tetragonal La₈O₈Te₃Se (P4/mmm)
functional: DFT (r2SCAN)
hole Frohlich coupling: 3.03
hole polaron binding: 113 meV
mean longitudinal polar phonon: 36 meV

tetragonal CsSbClF₃ (I4̄2m)
functional: DFT (r2SCAN)
hole Frohlich coupling: 11.0
mean longitudinal polar phonon: 24 meV

monoclinic Ba₂GeAs₂ (P2₁/c)
functional: r2SCAN+rVV10 and r2SCAN
hole Frohlich coupling: 0.903
hole polaron binding: 17 meV
hole polaron mass: 0.83 m_e
mean longitudinal polar phonon: 19 meV

orthorhombic Zn₂(TeO₃)F₂ (Pnma)
functional: DFT (r2SCAN)
hole Frohlich coupling: 8.49
mean longitudinal polar phonon: 51 meV